{"formula": "YSc4Ru5", "sg": "P4/mmm", "xc": "GGA-PBEsol", "unit cell volume [Å³]": 164.7, "number of formula units Z": 1}
{"formula": "La2RuAlO6", "sg": "P4/mmm", "xc": "GGA-PBEsol", "volume of the unit cell (Z = 1) [Å³]": 114.5}
{"formula": "Sc8Ge3Te4Se", "sg": "R-3m", "xc": "r²SCAN", "conventional cell volume (hexagonal axes) [Å³]": 1115, "number of atoms in the cell": 48}
{"formula": "Heusler TaNi2Ga", "xc": "DFT-LDA", "cell volume V (Z = 4) [Å³]": 200.3, "volume per atom [Å³]": 12.52}